Within DFT-PBEsol, TiV$_{3}$Mo$_{8}$ (P$\bar{4}$m2, tetragonal) is found to have a cell volume per atom of 15.9 Å3/atom.
Sr$_{2}$Y$_{2}$AgAuSe$_{2}$Te$_{4}$ (Amm2, orthorhombic) was studied in r2SCAN+D3(BJ)-ATM, where its cell volume per atom equals 28.4 Å3/atom.